Simulation summary

Calculations on tetragonal Pt8NiPd [#83] with DFT (PBEsol) yield a unit cell volume of 145.6 Å³ and a number of atoms in the cell of 10.